Calculated properties

- Co7Ga intermetallic (Fm-3m): MS-B86bl magnetic moment 11.02 μB per formula unit